Computed values

Al2V5C3 (space group R-3m) by DFT (r2SCAN) -> permittivity at 633 nm (ε1) 5.9, permittivity at 633 nm (ε2) 18
PdYGe3 (space group Cmmm) by DFT (r2SCAN) -> permittivity at 633 nm (ε1) 1.1, permittivity at 633 nm (ε2) 19
CaAl5 (space group P6/mmm) by DFT (r2SCAN) -> permittivity at 633 nm (ε1) -16, permittivity at 633 nm (ε2) 25
Zn5PdY6 (space group Immm) by DFT (r2SCAN) -> permittivity at 633 nm (ε1) -0.14, permittivity at 633 nm (ε2) 14